Simulation summary

Rh4CuAl5 (P4/mmm)
functional: r²SCAN
unit cell volume (Z = 1): 131.6 Å³

Sr2YSbO6 (R-3)
functional: HSE
unit cell volume (hexagonal axes, 30 atoms): 420.7 Å³

Mg4S2SeTe (P3m1)
functional: PET-OMat-S (machine-learned potential)
unit cell volume: 212.9 Å³
number of formula units Z: 1
volume per atom: 26.61 Å³

ZnVO3 (Pnma)
functional: GGA-PBEsol
unit cell volume: 188.6 Å³
number of atoms in the cell: 20
volume per atom: 9.430 Å³

Ag3NSeO3 (R3c)
functional: HSE
unit cell volume (hexagonal axes): 754.1 Å³
number of formula units Z: 6
volume per atom: 15.71 Å³

Ca2LuS3 (P-3m1)
functional: r²SCAN
unit cell volume: 129.1 Å³
number of formula units Z: 1

Be4TiN4 (P6_3mc)
functional: GGA-PBE
unit cell volume (18 atoms): 140.4 Å³

MgZn6Te7 (R3m)
functional: r²SCAN
unit cell volume (hexagonal axes): 1229 Å³
number of formula units Z: 3
volume per atom: 29.25 Å³